DFT results

crystal, symmetry, system, theory, remark, result
orthorhombic AgYSrS3, "Pnma, no. 62", "vacancy on the S sublattice (V_S), site 4c at 0.12 0.25 0.87, in the growth that favours it most", r²SCAN with HSE06 band edges, further charges may be stable, ΔE_f(q = +2) with the Fermi energy at the VBM 0.58 eV; ΔE_f(q = +1) with the Fermi energy at the VBM 1.29 eV; ΔE_f(q = 0) with the Fermi energy at the VBM 1.91 eV
tetragonal GaInRh2Ba, "P4/nmm, no. 129", -, r²SCAN, -, mean atoms-in-molecules (AIM) basin volume for Ba 24.5 Å³; mean atoms-in-molecules (AIM) basin volume for Rh 23.2 Å³; mean atoms-in-molecules (AIM) basin volume for In 20.8 Å³; mean atoms-in-molecules (AIM) basin volume for Ga 16.2 Å³
tetragonal BiSn3In12, "P4/mmm, no. 123", -, r²SCAN, -, unscreened free-electron (Drude) plasma energy 7.92 eV; minimum unscreened ħω_p over polarizations 6.38 eV; lowest volume plasmon energy E_p 11.49 eV; negative of the ratio of the real to the imaginary part of the permittivity at 633 nm 1.5; absorptance averaged over the solar spectrum in the opaque limit 14 %; luminous transmittance of a 10 nm thick film 13 %
monoclinic Rb2GeSeTe, "P21/m, no. 11", -, LAK, doubtful: it includes the strain energy of another functional's geometry, formation energy -0.84 eV/atom